Computed values

With r2SCAN, we obtain for K2AgAcF8 (P-1) a formation energy relative to the convex hull of 73 meV/atom, a crystal binding energy relative to isolated atoms of 4.18 eV/atom, a D_calc of 4.49 g/cm3 and a formation enthalpy with spin-orbit coupling of -2.916 eV/atom.

Calculations on CdSnPAs (No. 160) with OFR2 yield a N(E) within ~0.2 eV of E_F of 0.077 states/eV per atom.

With r2SCAN, we obtain for W6AlSi (No. 200) a volume per atom of 15.1 Å³/atom.

With r2SCAN+rVV10, we obtain for C18H20N2O4S2 (P-1) a N 2p electron count per atom (filled states) of 3.6, a centroid of the occupied N 2p PDOS (E_VBM = 0) of -2.71 eV, a S 3p electron count per atom (filled states) of 1.7 and a centroid of the occupied S 3p PDOS (E_VBM = 0) of -6.52 eV.

Calculations on Mg14ZnCoO16 (P4/mmm) (at 600 K) with r2SCAN+U yield a third-order anharmonic force in classically sampled thermal configurations as a percent of the harmonic force of 19 and a percentage of the inverse lifetime of heat-carrying phonons due to four-phonon collisions of 12.

With r2SCAN, we obtain for ScHfCoIr (No. 216) a K_0 of 166 GPa.

With r2SCAN, we obtain for cubic strontium titanium oxide(100) (No. 221) (outermost layer SrO, subsurface TiO2 and, on the other side, outermost layer TiO2, subsurface SrO) an average surface energy of 1.25 J/m2, a height of occupied surface states above the valence-band maximum (VBM) of 0.98 eV, a bulk CBM minus lowest unoccupied surface-state energy of 0.26 eV and a half the trace of the mean surface stress tensor (tensile positive) of 2.0 N/m.

Calculations on an aluminum antisite on the mercury site (Al_Hg) in AgHg2AlTe4 (No. 121) (optimal growth conditions for forming the defect) with r2SCAN+rVV10 with HSE06 band edges yield an E_form at the VBM (q = +1) of -0.36 eV and an E_form at the VBM (q = 0) of 0.61 eV.

With HSE06, we obtain for MnRu2As (No. 225) a K_0 of 227 GPa.

With HSE06, we obtain for nickel tungsten oxide (NiWO4) (No. 14) a calculated energy gap of 1.82 eV. Experiment gives NiWO4 (wolframite, P2/c) a band gap of 2.97 eV.

Calculations on HfZrNi2Cu2Al2 (No. 115) with r2SCAN yield a worst-axis ρ_0λ of 16.9 ×10⁻¹⁶ Ω m².

With r2SCAN, we obtain for Ti2BiN (No. 194) an optical reflectivity R at 450 nm of 53 %, an optical reflectivity R at 550 nm of 51 %, an optical reflectivity R at 633 nm of 57 % and an optical reflectivity R at 650 nm of 58 %.

Calculations on VFe3Si2(10-14) (No. 164) with r2SCAN yield a vacuum work function of 4.67 eV.

Calculations on LiBa4Ga5Se12 (No. 114) with rev-vdW-DF2 yield a ΔH_f of -1.24 eV/atom.

With r2SCAN+rVV10, we obtain for C18H18ClN3O4 (No. 1) an effective mass of electrons of 9.20 m₀.

With mBEEF, we obtain for ordered Mg0.5Zn0.5S(010) (No. 26) (20.3 Å thick) a surface electron affinity χ of 3.10 eV.